Computed values

[r²SCAN+rVV10] tetragonal NbOsMg2K4O6F6 (No. 139): net moment = 0.00 μB/formula unit
[r²SCAN+rVV10] In23Se28 (Cm): magnetic moment = 0.00 μB/formula unit
[r²SCAN+rVV10] trigonal Cs3As2Cl9 (No. 164): total magnetic moment = 0.00 μB/formula unit
[r²SCAN] rhombohedral MgK4Br6 (No. 167): magnetic moment = 0.00 μB/formula unit
[r²SCAN] Cu3TaTe3S (R3m): net moment per formula unit = 0.00 μB
[HSE06] tetragonal Mn2BaSi2 (No. 139) (remark: doubtful: it relaxed to a cell whose proportions differ from the given one's by over 8%): total magnetic moment = 0.00 μB per formula unit
[r²SCAN+rVV10] ThCr2Si2-type Ni2BaAs2: total magnetization per formula unit = 0.00 μB
[HSE06] cubic LaAlO3 (Pm-3m): total spin moment = 0.00 μB/formula unit
[r²SCAN] A15 SnMo3 (No. 223): magnetic moment = 0.00 μB/formula unit
[r²SCAN+rVV10] orthorhombic Ge3Te2Se6 (No. 66): total magnetic moment = 0.00 μB/formula unit
[r²SCAN] HfTiOs2 (P4/mmm): total magnetic moment = 0.00 μB per formula unit
[r²SCAN] Ba24W6TcSbO48 (Fm-3m): total magnetic moment = 0.00 μB/formula unit
[r²SCAN] cubic InCr4BaO7 (No. 216) (remark: another spin order may be lower): total moment μ_tot = 13.0 μB per formula unit
[r²SCAN] Mg4HfN4 (R-3m): total spin moment = 0.00 μB per formula unit
[r²SCAN+rVV10] Rb2AgRhCl6 (Fm-3m): magnetic moment = 0.00 μB per formula unit
[r²SCAN] monoclinic Ir8Ca4P7 (No. 11): total moment μ_tot = 0.00 μB per formula unit
[r²SCAN] orthorhombic Co2Cs2P2O7 (No. 44): net moment per formula unit = 0.00 μB
[LDA+U] monoclinic manganese(II) bromide (No. 12): magnetic moment per formula unit = 0.00 μB
[r²SCAN] trigonal In2BeMgTe5 (No. 156): total spin moment per formula unit = 0.00 μB
[r²SCAN+rVV10] orthorhombic CNSOF5 (No. 62): total magnetic moment = 0.00 μB per formula unit
[mBEEF] tetragonal MoK2Br5I (No. 107) (remark: another spin order may be lower): magnetic moment = 2.00 μB/formula unit
[r²SCAN+rVV10] Na2SiO3 (Cmc21): magnetic moment = 0.00 μB/formula unit
[r²SCAN] Zr3TiN4 (P-3m1): total spin moment per formula unit = 0.00 μB
[HSE06+D3] tetragonal Lu2Ba3O5Cl2 (No. 139): magnetic moment = 0.00 μB per formula unit
[BEEF-vdW] Al6MoWCo4 (I4/mmm) (remark: another spin order may be lower): magnetic moment = 1.21 μB per formula unit
[r²SCAN] tetragonal MoNb3BS4 (No. 140): total spin moment = 0.00 μB per formula unit
[r²SCAN] NbPt6Ga (Fm-3m): total magnetic moment per formula unit = 0.00 μB
[r²SCAN+rVV10] orthorhombic NiRh3 (No. 69) (remark: another spin order may be lower): magnetic moment = 1.72 μB/formula unit
[r²SCAN] monoclinic Na3H3O2 (No. 5): magnetic moment = 0.00 μB per formula unit
[r²SCAN] rhombohedral silver chromium diselenide (No. 160) (remark: other calculations of this phase find no net moment): total spin moment = 3.0 μB per formula unit
[r²SCAN+rVV10] monoclinic FeGeS2 (No. 11): net magnetic moment = 0.00 μB/formula unit
[r²SCAN] hexagonal SnAuU (No. 194): net moment = 0.00 μB/formula unit